Compound  Symmetry  Method  Result
K2LaPu3O12  C2/m  r2SCAN+U  mean Bader basin volume V_Bader of K 22.1 Å^3; mean Bader basin volume V_Bader of La 18.4 Å^3; mean Bader basin volume V_Bader of Pu 14.1 Å^3; mean Bader basin volume V_Bader of O 16.0 Å^3
Sc4GaGeO  Cmcm  r2SCAN meta-GGA  mean Bader basin volume V_Bader of Sc 12.1 Å^3; mean Bader basin volume V_Bader of Ga 33.9 Å^3; mean Bader basin volume V_Bader of Ge 34.1 Å^3; mean Bader basin volume V_Bader of O 11.7 Å^3
Ta3Fe4Ga  R-3m  r2SCAN meta-GGA  mean Bader basin volume V_Bader of Ta 14.1 Å^3; mean Bader basin volume V_Bader of Fe 13.4 Å^3; mean Bader basin volume V_Bader of Ga 13.7 Å^3
Y3MnCo3  C2/m  r2SCAN meta-GGA  mean Bader basin volume V_Bader of Y 17.1 Å^3; mean Bader basin volume V_Bader of Mn 17.1 Å^3; mean Bader basin volume V_Bader of Co 23.0 Å^3
Sr2MgRuO6  C2/m  r2SCAN meta-GGA  mean Bader basin volume V_Bader of Sr 15.7 Å^3; mean Bader basin volume V_Bader of Mg 4.3 Å^3; mean Bader basin volume V_Bader of Ru 9.0 Å^3; mean Bader basin volume V_Bader of O 12.7 Å^3
Ti2FeCoIr2Ga2  P-4m2  r2SCAN meta-GGA  mean Bader basin volume V_Bader of Ti 8.8 Å^3; mean Bader basin volume V_Bader of Fe 12.6 Å^3; mean Bader basin volume V_Bader of Co 12.4 Å^3; mean Bader basin volume V_Bader of Ir 20.7 Å^3; mean Bader basin volume V_Bader of Ga 11.5 Å^3
TaCoAl  P-62m  r2SCAN meta-GGA  mean Bader basin volume V_Bader of Ta 15.4 Å^3; mean Bader basin volume V_Bader of Co 19.4 Å^3; mean Bader basin volume V_Bader of Al 7.6 Å^3
HfNbCAs  P-6m2  r2SCAN meta-GGA  mean Bader basin volume V_Bader of Hf 12.2 Å^3; mean Bader basin volume V_Bader of Nb 13.0 Å^3; mean Bader basin volume V_Bader of C 13.4 Å^3; mean Bader basin volume V_Bader of As 21.4 Å^3